First-principles data

formula	space group	theory	result
Pt4Pd3Si	I4/mmm	r2SCAN	cell volume (Z = 2) 235.4 Å³; volume per atom 14.71 Å³
gallium aluminum arsenide (GaAl5As6)	P3m1, trigonal	PET-OMAD-S (machine-learned potential)	cell volume V (12 atoms) 274.5 Å³